Simulation summary

When ZnBeSe₂ (I4̄2d) is calculated with DFT-PBEsol, the unit cell volume is 310.4 Å³ and the number of atoms in the cell is 16.

When ScAlN2 (R-3m) is calculated with PET-OMAD-S (machine-learned potential), the conventional cell volume (hexagonal axes) is 116.7 Å³ and the number of formula units Z is 3.

We ran MACE-MPA-0 (machine-learned potential) on MgCd₄Sr (P4/mmm) and found that its volume of the unit cell is 156.3 Å³ and its number of formula units Z is 1.

We ran PBE+U on Zn₃Mn₂Eu₂Sb (Cmcm) and found that its conventional cell volume (Z = 4) is 712.3 Å³ and its volume per atom is 22.26 Å³.

When In₅NP₂As₂ (Cm) is calculated with SevenNet-l3i5 (machine-learned potential), the conventional cell volume (20 atoms) is 497.5 Å³.

We ran r2SCAN+U+rVV10 on CsFe2PdBr8 (P1) and found that its cell volume is 383.4 Å³, its number of atoms in the cell is 12 and its volume per atom is 31.95 Å³.

We ran DFT-r2SCAN on ZnFe₆Ta₃GeSb (Imm2) and found that its unit cell volume is 326.6 Å³, its number of atoms in the cell is 24 and its volume per atom is 13.61 Å³.

When GaVO₄ (gallium orthovanadate) (Cmcm) is calculated with r2SCAN+U+rVV10, the conventional cell volume (24 atoms) is 271.4 Å³.

We ran DFT-HSE06 on Pb2MoO5 (C2/m) and found that its conventional cell volume is 578.9 Å³, its number of formula units Z is 4 and its volume per atom is 18.09 Å³.

We ran MACE-MPA-0 (machine-learned potential) on AgSi3 (P63/mmc) and found that its volume of the conventional unit cell is 130.6 Å³, its number of formula units Z is 2 and its volume per atom is 16.33 Å³.

We ran DFT-r2SCAN on Cu₁₃Pd₂ (P1̄) and found that its conventional cell volume (15 atoms) is 179.4 Å³.

We ran MEAM (force field) on Fe4Co (C2/m) and found that its volume of the unit cell (10 atoms) is 116.1 Å³.

When cobalt(II) metasilicate orthopyroxene is calculated with DFT-HSE06, the unit cell volume (Z = 16) is 861.6 Å³.

When Na2GaBO4 (I-4) is calculated with DFT-HSE06, the unit cell volume is 170.9 Å³ and the number of atoms in the cell is 16.

We ran DFT-r2SCAN on PtCrTi₂N (P4/mmm) and found that its cell volume is 65.45 Å³, its number of atoms in the cell is 5 and its volume per atom is 13.09 Å³.

We ran r2SCAN+SOC on Al₂Sr (I4₁/amd) and found that its cell volume V is 330.9 Å³, its number of formula units Z is 4 and its volume per atom is 27.58 Å³.

We ran PET-OMAD-S (machine-learned potential) on Al₅GaP₅As (Cm) and found that its unit cell volume is 499.0 Å³ and its number of formula units Z is 2.

We ran DFT-r2SCAN on IrNi₂Zr (P4/mmm) and found that its unit-cell volume is 55.28 Å³ and its number of formula units Z is 1.

When In₃Ir₂Co (P3̄m1) is calculated with rVV10, the cell volume is 103.0 Å³ and the number of atoms in the cell is 6.

We ran DFT-PBEsol on perovskite-type YRh3B (Pm-3m) and found that its unit cell volume (5 atoms) is 71.44 Å³.

When LaCuO (P4/nmm) is calculated with r2SCAN+D4, the unit cell volume (Z = 2) is 117.9 Å³.

We ran MACE-MPA-0 (machine-learned potential) on ScGdP₂ (R3̄m) and found that its volume of the conventional unit cell (hexagonal axes) is 252.4 Å³ and its number of formula units Z is 3.

We ran DFT-HSE06 on gamma′-Ni3Al (Pm-3m) and found that its conventional cell volume (4 atoms) is 44.46 Å³ and its volume per atom is 11.12 Å³.

When BiPmNa₂S₄ (P2/m) is calculated with DFT-r2SCAN, the unit-cell volume is 191.9 Å³ and the number of formula units Z is 1.